First-principles data

crystal, symmetry, functional, result
AuAlSe2, "C2/m, #12", hybrid DFT (HSE06), cell volume 183.9 Å³; number of formula units Z 2
Sc2NbZn6, "P6/mmm, #191", DFT (r2SCAN), cell volume (9 atoms) 146.7 Å³